Calculations on scandium incorporated on the germanium sublattice (Sc$_\text{Ge}$) in GeSe$_{2}$ in Fdd2, No. 43 with the study of a defect (r²SCAN+rVV10, along one configuration coordinate) yield a width of the defect's emission band at half its height, at 300 K of 0.34 eV and a defect's Huang-Rhys factor of 16.1.